crystal  symmetry  method  result
SnSi3  R3m  r2SCAN50  volume of the unit cell (hexagonal axes, 12 atoms) 273.3 Å³
Ta₂NbSn₃Se₆  P6̄2m  DFT-PBEsol  volume of the unit cell 274.6 Å³; number of formula units Z 1; volume per atom 22.89 Å³
Bi₂SbTe₃  P3̄m1  rev-vdW-DF2  volume of the unit cell 409.3 Å³; number of formula units Z 2
K₂HgSe₂  I4/mmm  DFT-r2SCAN  volume of the unit cell 379.9 Å³; number of formula units Z 2